Simulation summary

Compound; Space group; Method; Temperature derivative of the energy gap at 300 K [meV/K]; Zero-point renormalisation (ZPR) of Eg [meV]; Vibrational correction to the energy gap at 300 K including zero-point motion [meV]; Band gap shift ΔEg at 300 K relative to 0 K [meV]; Average ion-clamped dielectric constant
tetragonal Cd1 Mg1 Se2; #115; r2SCAN meta-GGA; -0.60; -102; -232; -130; 5.20
trigonal Cd1 Mg1 Te2; #156; r2SCAN meta-GGA; -0.58; -71; -210; -139; 6.00